Formula & Theory & Remark & Theoretical gap without tail states [eV] \\
\hline
amorphous Ge31Si11Sb10S48 & DFT-HSE06 & a learned potential made the glass & 2.160 \\